Simulation summary

We ran PET-OMat-S (machine-learned potential) on trigonal Ba₄Ga₃Si₅ (space group #156) and found that its transverse acoustic velocity v_T in polycrystalline form is 2.708 km s⁻¹ and its Debye temperature from elastic constants is 297.6 K.
When W3Zn2CdAl6 (space group Fmmm) is calculated with PET-OMat-S (machine-learned potential), the transverse acoustic velocity v_T in polycrystalline form is 3.459 km s⁻¹ and the Debye temperature from elastic constants is 456.2 K.
We ran PET-OMAD-S (machine-learned potential) on Pt2AuCu2Pd3 (space group C2/m) and found that its transverse acoustic velocity v_T in polycrystalline form is 1.973 km s⁻¹ and its Debye temperature from elastic constants is 273.0 K.
When monoclinic AsAu₃Ba₆Sb₂ (space group #12) (C2/m order) is calculated with PBEsol, the transverse acoustic velocity v_T in polycrystalline form is 1.630 km s⁻¹ and the Debye temperature from elastic constants is 170.0 K.
We ran PBEsol on tetragonal Br₄Cs₂HfI₂ (space group #139) and found that its transverse acoustic velocity v_T in polycrystalline form is 1.099 km s⁻¹ and its Debye temperature from elastic constants is 108.4 K.
When hexagonal columbium carbide (NbC) (space group #194) is calculated with PBEsol, the transverse acoustic velocity v_T in polycrystalline form is 4.723 km s⁻¹ and the Debye temperature from elastic constants is 703.4 K. When NbC (Fm-3m) is measured, the Debye temperature is 742 K (from elastic constants, per gram-atom basis, average or preferred value).
When monoclinic InLaSeTe₂Zn (space group #6) is calculated with HSE06, the transverse acoustic velocity v_T in polycrystalline form is 1.559 km s⁻¹ and the Debye temperature from elastic constants is 157.1 K.
When ZrB (space group Cmcm) is calculated with r2SCAN, the transverse acoustic velocity v_T in polycrystalline form is 4.578 km s⁻¹ and the Debye temperature from elastic constants is 630.9 K.
We ran PET-MAD-S 1.6 (machine-learned potential) on MoW3Sb6 (space group Cm) and found that its transverse acoustic velocity v_T in polycrystalline form is 2.334 km s⁻¹ and its Debye temperature from elastic constants is 278.1 K.
We ran PBEsol on rhombohedral Ag₃KRb₂Sb₂ (space group #166) and found that its transverse acoustic velocity v_T in polycrystalline form is 1.240 km s⁻¹ and its Debye temperature from elastic constants is 130.5 K.
When monoclinic AlBIn₂NP₃ (space group #8) is calculated with PBEsol, the transverse acoustic velocity v_T in polycrystalline form is 3.157 km s⁻¹ and the Debye temperature from elastic constants is 402.5 K.
When monoclinic Br₃I₂LiTl₄ (space group #12) is calculated with PBEsol, the transverse acoustic velocity v_T in polycrystalline form is 1.032 km s⁻¹ and the Debye temperature from elastic constants is 105.2 K.
When orthorhombic Co₂FeMnNi₈ (space group #42) is calculated with MACE-MPA-0 (machine-learned potential), the transverse acoustic velocity v_T in polycrystalline form is 3.370 km s⁻¹ and the Debye temperature from elastic constants is 500.3 K.
When orthorhombic MgNiO₂ (space group #47) is calculated with PBEsol, the transverse acoustic velocity v_T in polycrystalline form is 4.520 km s⁻¹ and the Debye temperature from elastic constants is 719.7 K.
We ran r2SCAN on hexagonal GaMn₆Pb₅Zr (space group #187) (remark: not the ground state) and found that its transverse acoustic velocity v_T in polycrystalline form is 1.941 km s⁻¹ and its Debye temperature from elastic constants is 234.2 K.
We ran PBEsol on orthorhombic monocalcium gallate (CaGa₂O₄) (space group #63) and found that its transverse acoustic velocity v_T in polycrystalline form is 4.030 km s⁻¹ and its Debye temperature from elastic constants is 613.5 K.
We ran MACE-MPA-0 (machine-learned potential) on trigonal BiO₆PbSb (space group #149) and found that its transverse acoustic velocity v_T in polycrystalline form is 2.252 km s⁻¹ and its Debye temperature from elastic constants is 296.6 K.
When orthorhombic AlGa₃Pd₂Pt₂Zr₄ (space group #44) is calculated with PET-OMAD-S (machine-learned potential), the transverse acoustic velocity v_T in polycrystalline form is 2.120 km s⁻¹ and the Debye temperature from elastic constants is 277.1 K.
We ran r2SCAN on Ni8Ga (space group I4/mmm) and found that its transverse acoustic velocity v_T in polycrystalline form is 3.197 km s⁻¹ and its Debye temperature from elastic constants is 481.8 K.
When hexagonal In₂Ni₂Te (space group #187) is calculated with PBEsol, the transverse acoustic velocity v_T in polycrystalline form is 1.724 km s⁻¹ and the Debye temperature from elastic constants is 214.4 K.
We ran PET-OMat-S (machine-learned potential) on monoclinic Ga₅InSr₂Zn₂ (space group #5) and found that its transverse acoustic velocity v_T in polycrystalline form is 1.921 km s⁻¹ and its Debye temperature from elastic constants is 226.4 K.
When hexagonal Al₆FeGa₂ (space group #189) is calculated with PBEsol, the transverse acoustic velocity v_T in polycrystalline form is 3.325 km s⁻¹ and the Debye temperature from elastic constants is 443.2 K.
When orthorhombic Be₂CdSSe₂ (space group #36) is calculated with PBEsol, the transverse acoustic velocity v_T in polycrystalline form is 2.814 km s⁻¹ and the Debye temperature from elastic constants is 350.4 K.
We ran PET-OMat-S (machine-learned potential) on cubic CaCl₈Sr₃ (space group #221) and found that its transverse acoustic velocity v_T in polycrystalline form is 2.103 km s⁻¹ and its Debye temperature from elastic constants is 230.8 K.
When tetragonal CdHg₂S₄Zn (space group #82) is calculated with PET-MAD-S 1.6 (machine-learned potential), the transverse acoustic velocity v_T in polycrystalline form is 1.682 km s⁻¹ and the Debye temperature from elastic constants is 195.4 K.
We ran PET-OMat-S (machine-learned potential) on orthorhombic CuPt₂Ru₃Sc₃Zr₃ (space group #44) and found that its transverse acoustic velocity v_T in polycrystalline form is 2.203 km s⁻¹ and its Debye temperature from elastic constants is 284.4 K.
When Mg2Y2Ag3Au (space group I4mm) is calculated with PET-OMAD-S (machine-learned potential), the transverse acoustic velocity v_T in polycrystalline form is 1.860 km s⁻¹ and the Debye temperature from elastic constants is 227.6 K.
When In2H2O2SeS (space group Pm) is calculated with MACE-MPA-0 (machine-learned potential), the transverse acoustic velocity v_T in polycrystalline form is 1.545 km s⁻¹ and the Debye temperature from elastic constants is 201.7 K.
When WRu2Cu (space group Pmmm) is calculated with PBEsol, the transverse acoustic velocity v_T in polycrystalline form is 2.810 km s⁻¹ and the Debye temperature from elastic constants is 393.8 K.
We ran MACE-MPA-0 (machine-learned potential) on orthorhombic BiK₈Na₄P₂Sb (space group #44) and found that its transverse acoustic velocity v_T in polycrystalline form is 1.917 km s⁻¹ and its Debye temperature from elastic constants is 193.9 K.
We ran PBEsol on monoclinic B₂Cu₂S₃Se (space group #5) and found that its transverse acoustic velocity v_T in polycrystalline form is 3.681 km s⁻¹ and its Debye temperature from elastic constants is 501.7 K.
When orthorhombic AsBInN (space group #38) is calculated with rev-vdW-DF2, the transverse acoustic velocity v_T in polycrystalline form is 2.153 km s⁻¹ and the Debye temperature from elastic constants is 266.9 K.